crystal  space group  theory  remark  normalized volume derivative of the magnetic moment, (V/M)(dM/dV)  bulk modulus (K) [GPa]
Mn5Ge3B  P63/mcm  r²SCAN  -  0.84  136
TbTi2Ga4  I4/mmm  r²SCAN  4f moments left out  1.17  101
V12MnAl3  Pmmm  r²SCAN  -  2.94  165
CoFeSe4  P2/m  r²SCAN+rVV10  -  1.58  44.0